DFT results

With SevenNet-l3i5 (machine-learned potential), we obtain for Au4Cu (R-3m, no. 166) a cell volume V (hexagonal axes, Z = 3) of 255.9 Å³.
With DFT (PBE), we obtain for Mo2Cr (P-3m1, no. 164) a conventional cell volume of 44.51 Å³, a number of formula units Z of 1 and a volume per atom of 14.84 Å³.
Calculations on Lu3As2S (P-3m1, no. 164) with hybrid DFT (HSE06) yield a volume of the unit cell of 131.7 Å³ and a number of formula units Z of 1.
Calculations on TaW2Ru2 (I4/mmm) with DFT (r2SCAN) yield a conventional cell volume of 156.8 Å³, a number of atoms in the cell of 10 and a volume per atom of 15.68 Å³.